[r²SCAN] Pd12Pt3Ag in P4/mmm: hull distance = 13 meV/atom, cohesive energy per atom = 4.34 eV/atom, DOS at the Fermi level = 1.31 per eV per atom, band value of the electronic specific heat coefficient = 49.4 mJ/(mol K²), crystal density = 13.51 g/cm³, formation energy with SOC = -0.023 eV/atom
[r²SCAN] Ca2Au in C2/m: hull distance = 35 meV/atom, cohesive energy per atom = 3.14 eV/atom, DOS at the Fermi level = 0.73 per eV per atom, band value of the electronic specific heat coefficient = 5.13 mJ/(mol K²), crystal density = 4.96 g/cm³, formation energy with SOC = -0.622 eV/atom
[r2SCAN+rVV10] NbS2 in P63mc: hull distance = 0.0 meV/atom, DOS at the Fermi level = 0.49 per eV per atom, band value of the electronic specific heat coefficient = 3.45 mJ/(mol K²), crystal density = 4.42 g/cm³; vs experimental value: NbS2 (phase not stated): Sommerfeld coefficient 10.71 mJ/(mol K²); NbS2 (rhombohedral, R3m): density 4.4 g/cm³ (298 K)
[r²SCAN] LaNi4Cu in Cmmm: hull distance = 11 meV/atom, cohesive energy per atom = 4.62 eV/atom, DOS at the Fermi level = 0.73 per eV per atom, band value of the electronic specific heat coefficient = 10.32 mJ/(mol K²), crystal density = 8.53 g/cm³; vs experimental value: LaNi4Cu (Haucke compound, P6/mmm): Sommerfeld coefficient 31.8 mJ/(mol K²) (polycrystal, low-temperature calorimetry)